Simulation summary

According to r²SCAN+U, Ba2CoSi2O7 (P-421m) has a mass density of 4.53 g/cm3 and a formation energy ΔEcp relative to the most competing phases of -18 meV/atom.
According to r²SCAN, FeRu4Si (P-6m2) has a mass density of 10.27 g/cm3, a formation energy ΔEcp relative to the most competing phases of 270 meV/atom, an atomisation energy per atom of 5.79 eV/atom and a Fermi-level density of states of 0.74 per eV per atom.
At the r²SCAN+rVV10 level, Si20.8B15.1O64.2 glass (remark: a learned potential made the glass; the cells have voids) shows a ρ of 2.08 g/cm3.
At the rev-vdW-DF2 level, SnSiS3 (R3c) shows a mass density of 3.050 g/cm3, a mean nearest-neighbour (NN) spacing of 2.215 Å, a unit cell dimension a of 6.575 Å, a lattice parameter c of 21.20 Å, a mean interatomic distance between silicon and its 3 nearest neighbouring atoms of 2.055 Å and a mean interatomic distance between tin and its 3 nearest neighbouring atoms of 2.854 Å.
According to r²SCAN+rVV10, Sn3TiSb5 (P-43n) has a mass density of 6.85 g/cm3, a formation energy ΔEcp relative to the most competing phases of 23 meV/atom, an atomisation energy per atom of 3.39 eV/atom and a Fermi-level density of states of 0.27 per eV per atom.
According to r²SCAN, MnNa2O2 (C2/c) has a mass density of 3.37 g/cm3, a formation energy ΔEcp relative to the most competing phases of 68 meV/atom and an atomisation energy per atom of 3.85 eV/atom.
According to PBEsol, VAg2NaS3Se (Cm) has a mass density of 3.238 g/cm3, a mean nearest-neighbour (NN) spacing of 2.353 Å, a unit cell dimension a of 8.122 Å, a unit-cell edge length b of 8.323 Å, a lattice parameter c of 7.063 Å and a lattice angle β of the conventional cell of 93.13 deg.
According to r²SCAN+rVV10, Ga2BiP (I-42d) has a mass density of 6.30 g/cm3, a formation energy ΔEcp relative to the most competing phases of 57 meV/atom and an atomisation energy per atom of 3.24 eV/atom.
According to r²SCAN, ZnFe4Nb3Sb4 (R3m) has a mass density of 8.22 g/cm3, an atomisation energy per atom of 4.22 eV/atom and a Fermi-level density of states of 0.511 per eV per atom.
At the r²SCAN level, BiPdNb (I4/mmm) (remark: elastically unstable) shows a mass density of 11.1 g/cm3.
At the r²SCAN+rVV10 level, Hf32.1Al3.6O54.1N10.3 glass (remark: a learned potential made the glass) shows a ρ of 9.122 g/cm3, an E of 149 GPa, an average cation coordination of 6.00, a mean nearest-neighbour bond distance of 2.089 Å and an energy of formation of -3.32 eV/atom.
According to r²SCAN, GaMnNb4Si2 (I4/mcm) has a mass density of 7.36 g/cm3, a formation energy ΔEcp relative to the most competing phases of 78 meV/atom, an atomisation energy per atom of 5.67 eV/atom and a Fermi-level density of states of 0.50 per eV per atom.